Computed values

| crystal | space group | functional | remark | result |
|---|---|---|---|---|
| Ga3SbB2N6 | P3m1 | rev-vdW-DF2 | - | unit cell volume 140.1 Å³; number of formula units Z 1 |
| Pt3Cu4Al5 | Cmm2 | SevenNet-0 (machine-learned potential) | doubtful: it relaxed to a cell whose proportions differ from the given one's by over 8% | unit cell volume 345.4 Å³; number of formula units Z 2 |
| phenakite-type FLiBe | - | HSE06 | - | unit cell volume (hexagonal axes, 126 atoms) 1375 Å³ |
| zincblende SiGe | - | PBEsol | - | unit cell volume 171.7 Å³; number of atoms in the cell 8 |
| rhombohedral cesium germanium chloride | R3m | r2SCAN | - | unit cell volume (hexagonal axes) 486.0 Å³; number of atoms in the cell 15; volume per atom 32.40 Å³ |
| In4Al3GaP6As2 | Pm | MACE-MPA-0+D3(BJ) (machine-learned potential) | - | unit cell volume 375.8 Å³; number of atoms in the cell 16 |
| Rb2Mg5Ga3 | I4/mmm | r2SCAN | - | unit cell volume (Z = 2) 552.0 Å³ |
| TaTiW2Si4C8 | Cm | r2SCAN | - | unit cell volume 376.0 Å³; number of formula units Z 2; volume per atom 11.75 Å³ |
| BaCdPt | P4/nmm | PBEsol | - | unit cell volume (6 atoms) 157.9 Å³ |
| Nb2PtAl3 | R-3m | r2SCAN+SOC | - | unit cell volume (hexagonal axes) 281.3 Å³; number of atoms in the cell 18 |
| BaIn | Cmcm | r2SCAN+rVV10 | - | unit cell volume 567.0 Å³; number of formula units Z 8 |
| LaRh2ZnIn2 | Cccm | r2SCAN+SOC | - | unit cell volume (24 atoms) 486.8 Å³; volume per atom 20.28 Å³ |